With LAK, we obtain for orthorhombic NaP (sodium monophosphide) (P212121) a total magnetic moment of 0.00 μB per formula unit.
Calculations on Sm2Mn3Sb4S12 (C2/m) with r²SCAN+D3 (remark: D3 may have made this false; in its own antiferromagnetic order; 4f moments left out) yield a total magnetic moment of 0.00 μB per formula unit.
Calculations on CdNi5 (Cmmm) with optPBE-vdW (remark: another spin order may be lower) yield a total magnetic moment of 1.86 μB per formula unit.
Calculations on orthorhombic Sc2InSe4 (Cmcm) with r2SCAN meta-GGA yield a total magnetic moment of 0.00 μB per formula unit.
With TPSS, we obtain for tetragonal Ta4Fe5Ge (P4/mmm) (remark: another spin order may be lower) a total magnetic moment of 4.05 μB per formula unit.
Calculations on CaNb4Pd2 (P1) with r2SCAN meta-GGA yield a total magnetic moment of 0.00 μB per formula unit.
With r²SCAN+D4, we obtain for hexagonal lanthanum(III) hydroxide (P63/m) a total magnetic moment of 0.00 μB per formula unit.
With r2SCAN meta-GGA, we obtain for jadeite (NaAlSi2O6) (C2/c) a total magnetic moment of 0.00 μB per formula unit.
With r2SCAN meta-GGA, we obtain for monoclinic gadolinia (C2/m) (remark: the magnetic order is undecided) a total magnetic moment of 0.00 μB per formula unit.
With r2SCAN meta-GGA, we obtain for tetragonal HoRh2Ge2 (I4/mmm) (remark: 4f moments left out) a total magnetic moment of 0.00 μB per formula unit.
Calculations on cubic Tb2PtZn (Fm-3m) with r2SCAN meta-GGA (remark: 4f moments left out) yield a total magnetic moment of 0.00 μB per formula unit.
Calculations on hexagonal LiCr2Re2F15 (P6322) with r²SCAN+U yield a total magnetic moment of 0.00 μB per formula unit.